Task: estimate the r2SCAN+U result for Mn2MgSr3O7 in Pmm2.
Answer: mean Bader basin volume (Sr) 16.5 Å³, mean Bader basin volume (Mg) 4.8 Å³, mean Bader basin volume (Mn) 8.3 Å³ and mean Bader basin volume (O) 14.2 Å³

Q: What does r2SCAN meta-GGA give for Sn6V6Zr in P6/mmm?
A: The mean Bader basin volume (Zr) is 16.5 Å³, the mean Bader basin volume (V) is 12.8 Å³ and the mean Bader basin volume (Sn) is 24.1 Å³.

Task: estimate the r2SCAN+rVV10 result for C3H9Br3P2 in P2_1/c.
Answer: mean Bader basin volume (C) 12.6 Å³, mean Bader basin volume (H) 6.3 Å³, mean Bader basin volume (P) 13.5 Å³ and mean Bader basin volume (Br) 36.3 Å³

Q: What does r2SCAN+U give for Cu2EuCa2O4Cl2 in I4/mmm?
A: The mean Bader basin volume (Ca) is 12.6 Å³, the mean Bader basin volume (Eu) is 15.1 Å³, the mean Bader basin volume (Cu) is 10.3 Å³, the mean Bader basin volume (O) is 12.0 Å³ and the mean Bader basin volume (Cl) is 27.2 Å³.

Q: What does r2SCAN meta-GGA give for Zr4Nb2Au3C3 in C2/c?
A: The mean Bader basin volume (Zr) is 13.2 Å³, the mean Bader basin volume (Nb) is 13.5 Å³, the mean Bader basin volume (Au) is 25.1 Å³ and the mean Bader basin volume (C) is 13.4 Å³.

Q: What does r2SCAN+U give for Mn2Si4O11 in P-1?
A: The mean Bader basin volume (Mn) is 8.9 Å³, the mean Bader basin volume (Si) is 2.7 Å³ and the mean Bader basin volume (O) is 15.2 Å³.

Q: What does r2SCAN meta-GGA give for Sn7Ru2La3 in Cmmm?
A: The mean Bader basin volume (La) is 24.1 Å³, the mean Bader basin volume (Ru) is 22.9 Å³ and the mean Bader basin volume (Sn) is 27.6 Å³.

Q: What does r2SCAN meta-GGA give for AuY2Si2 in P4/mbm?
A: The mean Bader basin volume (Y) is 15.6 Å³, the mean Bader basin volume (Au) is 27.6 Å³ and the mean Bader basin volume (Si) is 21.4 Å³.

Task: estimate the r2SCAN meta-GGA result for V3NiRu2 in Cmmm.
Answer: mean Bader basin volume (V) 9.7 Å³, mean Bader basin volume (Ni) 13.6 Å³ and mean Bader basin volume (Ru) 17.7 Å³

Task: estimate the r2SCAN+rVV10 result for C18H14N2O3S in P-1.
Answer: mean Bader basin volume (C) 10.4 Å³, mean Bader basin volume (H) 6.4 Å³, mean Bader basin volume (O) 17.0 Å³, mean Bader basin volume (N) 10.1 Å³ and mean Bader basin volume (S) 5.7 Å³

Q: What does r2SCAN+rVV10 give for Li3Y3TiTe8 in R-3m?
A: The mean Bader basin volume (Li) is 4.1 Å³, the mean Bader basin volume (Y) is 16.2 Å³, the mean Bader basin volume (Ti) is 11.6 Å³ and the mean Bader basin volume (Te) is 45.4 Å³.

Q: What does r2SCAN meta-GGA give for Fe3V2Ta in P4/mmm?
A: The mean Bader basin volume (Ta) is 15.1 Å³, the mean Bader basin volume (V) is 10.6 Å³ and the mean Bader basin volume (Fe) is 14.3 Å³.

Task: estimate the r2SCAN meta-GGA result for Cr5Te6Se2 in C2/m.
Answer: mean Bader basin volume (Cr) 11.9 Å³, mean Bader basin volume (Te) 34.1 Å³ and mean Bader basin volume (Se) 29.9 Å³

Task: estimate the r2SCAN+rVV10 result for AcRbGeSe4 in P2_1/m.
Answer: mean Bader basin volume (Rb) 29.0 Å³, mean Bader basin volume (Ac) 25.6 Å³, mean Bader basin volume (Ge) 14.8 Å³ and mean Bader basin volume (Se) 37.5 Å³

Q: What does r2SCAN meta-GGA give for CrTlSeO6 in P312?
A: The mean Bader basin volume (Tl) is 15.7 Å³, the mean Bader basin volume (Cr) is 7.4 Å³, the mean Bader basin volume (Se) is 6.5 Å³ and the mean Bader basin volume (O) is 12.0 Å³.

Q: What does r2SCAN meta-GGA give for HoK3Si2O7 in P6_3/mcm?
A: The mean Bader basin volume (K) is 19.4 Å³, the mean Bader basin volume (Ho) is 13.3 Å³, the mean Bader basin volume (Si) is 2.8 Å³ and the mean Bader basin volume (O) is 16.9 Å³.